Calculated properties

1. orthorhombic Zr3InC in Cmcm: DFT-r2SCAN shear modulus 83.9 GPa, elastic modulus (E) 207 GPa, Poisson's ratio ν 0.23, volumetric mass density 6.94 g/cm3, K 127 GPa, universal anisotropy factor A_U 0.17
2. monoclinic Sc2Pt2Ga3Al in Cm: DFT-r2SCAN shear modulus 60.2 GPa, elastic modulus (E) 156 GPa, Poisson's ratio ν 0.30, volumetric mass density 8.77 g/cm3, K 127 GPa, universal anisotropy factor A_U 0.76